Simulation summary

- ordered CdS0.25Se0.25Te0.5 (C2/m, #12): PET-OMat-S (machine-learned potential) VRH shear modulus G 22.23 GPa, Hill Young's modulus E_H 58.38 GPa, ν_VRH 0.313, longitudinal wave speed c_L in a polycrystal 3.509 km s⁻¹, transverse sound velocity v_t of the polycrystalline aggregate 1.831 km s⁻¹, elastic-constant Debye temperature T_D 207.1 K
- AuSc3Si2Y3 (P-62m, #189): PET-MAD-S 1.6 (machine-learned potential) VRH shear modulus G 34.93 GPa, Hill Young's modulus E_H 91.25 GPa, C11 113.0 GPa, C12 54.49 GPa, C13 65.57 GPa, C33 109.4 GPa
- GaLa3Mg2 (Cmmm, #65): SevenNet-l3i5 (machine-learned potential) VRH shear modulus G 9.11 GPa, Hill Young's modulus E_H 25.31 GPa, maximum phonon frequency at Γ (simulation cell) 168.4 cm⁻¹, ν_VRH 0.390, longitudinal wave speed c_L in a polycrystal 3.184 km s⁻¹, transverse sound velocity v_t of the polycrystalline aggregate 1.354 km s⁻¹
- MoNi3 (P6_3/mmc, #194): PET-OMat-S (machine-learned potential) VRH shear modulus G 85.57 GPa, Hill Young's modulus E_H 227.8 GPa, relative total energy (Pmmn phase taken as zero) 82.15 meV per atom, ν_VRH 0.331, longitudinal wave speed c_L in a polycrystal 5.958 km s⁻¹, transverse sound velocity v_t of the polycrystalline aggregate 2.994 km s⁻¹
- CdCo6Cu2Si3 (Cmmm, #65): PET-OMat-S (machine-learned potential) VRH shear modulus G 83.73 GPa, Hill Young's modulus E_H 216.0 GPa, ν_VRH 0.290, longitudinal wave speed c_L in a polycrystal 5.913 km s⁻¹, transverse sound velocity v_t of the polycrystalline aggregate 3.217 km s⁻¹, elastic-constant Debye temperature T_D 472.2 K
- CuIr2Rh (Pmm2, #25): PET-OMat-S (machine-learned potential) VRH shear modulus G 120.5 GPa, Hill Young's modulus E_H 312.8 GPa, ν_VRH 0.298, longitudinal wave speed c_L in a polycrystal 5.026 km s⁻¹, transverse sound velocity v_t of the polycrystalline aggregate 2.697 km s⁻¹, elastic-constant Debye temperature T_D 373.8 K
- CsF6Fe (R-3, #148): DFT (r2SCAN) VRH shear modulus G 5.61 GPa, Hill Young's modulus E_H 15.17 GPa, C11 33.07 GPa, C12 12.16 GPa, C13 5.68 GPa, C33 41.24 GPa
- HfWGaC (P-3m1): PET-OMAD-S (machine-learned potential) VRH shear modulus G 101.8 GPa, Hill Young's modulus E_H 254.1 GPa, C11 292.4 GPa, C12 100.6 GPa, C13 116.9 GPa, C33 259.4 GPa
- AlHfInMgO6 (R3, #146): MACE-MPA-0 (machine-learned potential) VRH shear modulus G 79.12 GPa, Hill Young's modulus E_H 205.2 GPa, C11 303.7 GPa, C12 130.3 GPa, C13 96.98 GPa, C33 264.6 GPa
- CHf3N3Ta (Pm-3m, #221): SevenNet-l3i5 (machine-learned potential) VRH shear modulus G 128.3 GPa, Hill Young's modulus E_H 333.8 GPa, C11 533.4 GPa, C12 153.2 GPa, C44 98.09 GPa, ν_VRH 0.301
- AlAsSe3 (C2/m): r2SCAN+D3(BJ) VRH shear modulus G 11.46 GPa, Hill Young's modulus E_H 29.35 GPa, ν_VRH 0.281
- Al2In4NP5 (Pm, #6): DFT (PBEsol) VRH shear modulus G 36.67 GPa, Hill Young's modulus E_H 95.32 GPa, ν_VRH 0.300, calculated Vickers hardness (empirical relation) 5.537 GPa, longitudinal wave speed c_L in a polycrystal 5.446 km s⁻¹, transverse sound velocity v_t of the polycrystalline aggregate 2.912 km s⁻¹
- SrB2C2 (I4/mcm): DFT (PBEsol) VRH shear modulus G 96.65 GPa, Hill Young's modulus E_H 233.9 GPa, C11 384.1 GPa, C12 196.5 GPa, C13 25.36 GPa
- C2CrN2W3 (P3m1, #156): MACE-MPA-0 (machine-learned potential) VRH shear modulus G 176.8 GPa, Hill Young's modulus E_H 463.4 GPa, C11 628.6 GPa, C12 277.6 GPa, C13 269.6 GPa, C33 787.2 GPa
- Cu3NiY4 (P4/mmm, #123): PET-OMat-S (machine-learned potential) VRH shear modulus G 30.93 GPa, Hill Young's modulus E_H 81.20 GPa, C11 109.4 GPa, C12 53.68 GPa, C13 54.24 GPa, C33 108.0 GPa
- AgCdCuS4Sn (I-4, #82): PET-MAD-S 1.6 (machine-learned potential) VRH shear modulus G 17.07 GPa, Hill Young's modulus E_H 46.88 GPa, C11 75.12 GPa, C12 58.08 GPa, C13 54.17 GPa, C33 70.92 GPa